First-principles data

Within r2SCAN+rVV10, tetragonal Hg4MnSe5 (I-4, No. 82) is found to have an energy above hull of 30 meV/atom, a cohesive energy of 2.35 eV/atom, a states at Fermi level of 0.005 per eV per atom, an unenhanced Sommerfeld coefficient of 0.11 mJ/(mol K²), a density of 7.41 g/cm³ and a formation energy with spin-orbit coupling of -0.369 eV/atom.
orthorhombic Au2BaMg (Pnma, No. 62) was studied in DFT (r2SCAN), where its energy above hull equals 0.0 meV/atom, its cohesive energy equals 3.38 eV/atom, its states at Fermi level equals 0.50 per eV per atom, its unenhanced Sommerfeld coefficient equals 4.72 mJ/(mol K²), its density equals 8.68 g/cm³ and its formation energy with spin-orbit coupling equals -0.728 eV/atom.
Within DFT (r2SCAN), trigonal LaPt2SrZn2 (P-3m1, No. 164) is found to have an energy above hull of 7 meV/atom, a cohesive energy of 4.21 eV/atom, a states at Fermi level of 0.72 per eV per atom, an unenhanced Sommerfeld coefficient of 10.20 mJ/(mol K²), a density of 8.97 g/cm³ and a formation energy with spin-orbit coupling of -0.844 eV/atom.
monoclinic CrRhTe4 (P2/m, No. 10) was studied in r2SCAN+rVV10, where its energy above hull equals 58 meV/atom, its cohesive energy equals 3.64 eV/atom, its states at Fermi level equals 0.49 per eV per atom, its unenhanced Sommerfeld coefficient equals 6.96 mJ/(mol K²), its density equals 7.36 g/cm³ and its formation energy with spin-orbit coupling equals -0.382 eV/atom.
tetragonal BaInSc (P4/nmm, No. 129) was studied in DFT (r2SCAN), where its energy above hull equals 14 meV/atom, its cohesive energy equals 3.26 eV/atom, its states at Fermi level equals 0.05 per eV per atom, its unenhanced Sommerfeld coefficient equals 0.33 mJ/(mol K²) and its density equals 4.69 g/cm³.
TaV4Ga3 (Immm) was studied in DFT (r2SCAN), where its energy above hull equals 89 meV/atom, its cohesive energy equals 4.61 eV/atom, its states at Fermi level equals 0.54 per eV per atom, its unenhanced Sommerfeld coefficient equals 10.24 mJ/(mol K²), its density equals 8.59 g/cm³ and its formation energy with spin-orbit coupling equals -0.215 eV/atom.
Within DFT (r2SCAN), tetragonal Ga2Hf2Ti (P4/mbm, No. 127) is found to have an energy above hull of 32 meV/atom, a cohesive energy of 5.15 eV/atom, a states at Fermi level of 0.58 per eV per atom, an unenhanced Sommerfeld coefficient of 6.80 mJ/(mol K²), a density of 9.82 g/cm³ and a formation energy with spin-orbit coupling of -0.536 eV/atom.
YScRh (P-62m) was studied in DFT (r2SCAN), where its energy above hull equals 43 meV/atom, its cohesive energy equals 5.21 eV/atom, its states at Fermi level equals 1.28 per eV per atom, its unenhanced Sommerfeld coefficient equals 9.06 mJ/(mol K²) and its density equals 5.97 g/cm³.
Within DFT (r2SCAN), LaAgIn6 (Cmmm) is found to have an energy above hull of 85 meV/atom, a cohesive energy of 2.89 eV/atom, a states at Fermi level of 0.46 per eV per atom, an unenhanced Sommerfeld coefficient of 8.64 mJ/(mol K²) and a density of 7.51 g/cm³.
Within DFT (r2SCAN), tetragonal InNbPd14 (P4/mmm, No. 123) is found to have an energy above hull of 41 meV/atom, a cohesive energy of 4.40 eV/atom, a states at Fermi level of 0.86 per eV per atom, an unenhanced Sommerfeld coefficient of 32.3 mJ/(mol K²) and a density of 11.52 g/cm³.
Within DFT (r2SCAN), orthorhombic NiRhS4V (Imma, No. 74) is found to have an energy above hull of 22 meV/atom, a cohesive energy of 4.59 eV/atom, a states at Fermi level of 0.55 per eV per atom, an unenhanced Sommerfeld coefficient of 9.10 mJ/(mol K²) and a density of 4.89 g/cm³.
Within DFT (r2SCAN), tetragonal PtRh9W2 (P4/mmm, No. 123) is found to have an energy above hull of 17 meV/atom, a cohesive energy of 6.08 eV/atom, a states at Fermi level of 0.79 per eV per atom, an unenhanced Sommerfeld coefficient of 22.3 mJ/(mol K²), a density of 14.59 g/cm³ and a formation energy with spin-orbit coupling of -0.197 eV/atom.
Within r2SCAN+rVV10, La5Sb4P (I4/mmm) is found to have an energy above hull of 38 meV/atom, a cohesive energy of 5.13 eV/atom, a states at Fermi level of 0.08 per eV per atom, an unenhanced Sommerfeld coefficient of 1.8 mJ/(mol K²), a density of 6.02 g/cm³ and a formation energy with spin-orbit coupling of -1.547 eV/atom.
Within DFT (r2SCAN), monoclinic Ni5V (C2/m, No. 12) is found to have an energy above hull of 21 meV/atom, a cohesive energy of 4.78 eV/atom, a states at Fermi level of 0.94 per eV per atom, an unenhanced Sommerfeld coefficient of 13.32 mJ/(mol K²) and a density of 8.90 g/cm³.
Within DFT (r2SCAN), tetragonal AgCu3Ga4Y2 (P-4m2, No. 115) is found to have an energy above hull of 27 meV/atom, a cohesive energy of 3.87 eV/atom, a states at Fermi level of 0.44 per eV per atom, an unenhanced Sommerfeld coefficient of 10.3 mJ/(mol K²) and a density of 7.19 g/cm³.
hexagonal CsSe4Yb3 (P63/mmc, No. 194) was studied in r2SCAN+rVV10, where its energy above hull equals 0.0 meV/atom, its cohesive energy equals 4.42 eV/atom, its states at Fermi level equals 1.56 per eV per atom, its unenhanced Sommerfeld coefficient equals 29.36 mJ/(mol K²), its density equals 7.11 g/cm³ and its formation energy with spin-orbit coupling equals -2.149 eV/atom.
Fe8Ni2Ge (C2/m) was studied in DFT (r2SCAN), where its energy above hull equals 59 meV/atom, its cohesive energy equals 4.62 eV/atom, its states at Fermi level equals 0.59 per eV per atom, its unenhanced Sommerfeld coefficient equals 15.3 mJ/(mol K²) and its density equals 8.15 g/cm³.
Ba2HfAs3 (Cmcm) was studied in r2SCAN+rVV10, where its energy above hull equals 8 meV/atom, its cohesive energy equals 4.67 eV/atom, its states at Fermi level equals 0.17 per eV per atom, its unenhanced Sommerfeld coefficient equals 2.34 mJ/(mol K²), its density equals 6.26 g/cm³ and its formation energy with spin-orbit coupling equals -1.287 eV/atom.
monoclinic Al4Au3Cu7 (C2/m, No. 12) was studied in DFT (r2SCAN), where its energy above hull equals 73 meV/atom, its cohesive energy equals 3.89 eV/atom, its states at Fermi level equals 0.28 per eV per atom, its unenhanced Sommerfeld coefficient equals 9.4 mJ/(mol K²), its density equals 9.82 g/cm³ and its formation energy with spin-orbit coupling equals -0.195 eV/atom.
Within DFT (r2SCAN), ScPd2Ga3 (P6/mmm) is found to have an energy above hull of 76 meV/atom, a cohesive energy of 4.13 eV/atom, a states at Fermi level of 0.33 per eV per atom, an unenhanced Sommerfeld coefficient of 4.62 mJ/(mol K²) and a density of 7.85 g/cm³.
Within DFT (r2SCAN), orthorhombic Fe13Si3 (Amm2, No. 38) is found to have an energy above hull of 57 meV/atom, a cohesive energy of 4.78 eV/atom, a states at Fermi level of 0.47 per eV per atom, an unenhanced Sommerfeld coefficient of 17.6 mJ/(mol K²) and a density of 7.27 g/cm³.
orthorhombic O5Pd2Sr3 (Immm, No. 71) was studied in DFT (r2SCAN), where its energy above hull equals 29 meV/atom, its cohesive energy equals 4.88 eV/atom, its states at Fermi level equals 0.06 per eV per atom, its unenhanced Sommerfeld coefficient equals 1.4 mJ/(mol K²) and its density equals 6.29 g/cm³.
Within DFT (r2SCAN), eta-carbide-type Cu3OTi3 is found to have an energy above hull of 5 meV/atom, a cohesive energy of 4.99 eV/atom, a states at Fermi level of 0.61 per eV per atom, an unenhanced Sommerfeld coefficient of 10.15 mJ/(mol K²) and a density of 6.68 g/cm³.
Within DFT (r2SCAN), tetragonal AsMgPdPt4 (P4/mmm, No. 123) is found to have an energy above hull of 7 meV/atom, a cohesive energy of 5.01 eV/atom, a states at Fermi level of 0.31 per eV per atom, an unenhanced Sommerfeld coefficient of 5.04 mJ/(mol K²), a density of 14.77 g/cm³ and a formation energy with spin-orbit coupling of -0.489 eV/atom.
Within DFT (r2SCAN), orthorhombic NiPt2V (Pmmn, No. 59) is found to have an energy above hull of 0.0 meV/atom, a cohesive energy of 5.67 eV/atom, a states at Fermi level of 0.63 per eV per atom, an unenhanced Sommerfeld coefficient of 5.92 mJ/(mol K²), a density of 15.5 g/cm³ and a formation energy with spin-orbit coupling of -0.492 eV/atom.
Within DFT (r2SCAN), LaIrO5 (P-1) is found to have an energy above hull of 147 meV/atom, a cohesive energy of 5.26 eV/atom, a states at Fermi level of 0.15 per eV per atom, an unenhanced Sommerfeld coefficient of 2.45 mJ/(mol K²), a density of 6.61 g/cm³ and a formation energy with spin-orbit coupling of -1.660 eV/atom.
Within r2SCAN+rVV10, monoclinic Br6NaRe (C2/m, No. 12) is found to have an energy above hull of 45 meV/atom, a cohesive energy of 2.92 eV/atom, a states at Fermi level of 0.46 per eV per atom, an unenhanced Sommerfeld coefficient of 8.72 mJ/(mol K²), a density of 4.90 g/cm³ and a formation energy with spin-orbit coupling of -0.669 eV/atom.
triclinic Mn2MoSe4 (P1, No. 1) was studied in DFT (r2SCAN), where its energy above hull equals 239 meV/atom, its cohesive energy equals 3.79 eV/atom, its states at Fermi level equals 0.24 per eV per atom, its unenhanced Sommerfeld coefficient equals 3.99 mJ/(mol K²) and its density equals 5.59 g/cm³.
tetragonal LaPPd2Sb (P4/nmm, No. 129) was studied in DFT (r2SCAN), where its energy above hull equals 5 meV/atom, its cohesive energy equals 4.65 eV/atom, its states at Fermi level equals 0.30 per eV per atom, its unenhanced Sommerfeld coefficient equals 3.50 mJ/(mol K²), its density equals 8.16 g/cm³ and its formation energy with spin-orbit coupling equals -1.034 eV/atom.
tetragonal CoFeGeZn (I-4m2, No. 119) was studied in DFT (r2SCAN), where its energy above hull equals 181 meV/atom, its cohesive energy equals 3.63 eV/atom, its states at Fermi level equals 0.37 per eV per atom, its unenhanced Sommerfeld coefficient equals 3.52 mJ/(mol K²) and its density equals 8.72 g/cm³.
Ba2MgGa (R3m) was studied in r2SCAN+rVV10, where its energy above hull equals 86 meV/atom, its cohesive energy equals 2.55 eV/atom, its states at Fermi level equals 0.63 per eV per atom, its unenhanced Sommerfeld coefficient equals 5.96 mJ/(mol K²) and its density equals 3.58 g/cm³.
cubic GaNiRuSc (F-43m, No. 216) was studied in DFT (r2SCAN), where its energy above hull equals 0.0 meV/atom, its cohesive energy equals 5.02 eV/atom, its states at Fermi level equals 0.22 per eV per atom, its unenhanced Sommerfeld coefficient equals 2.04 mJ/(mol K²) and its density equals 8.08 g/cm³.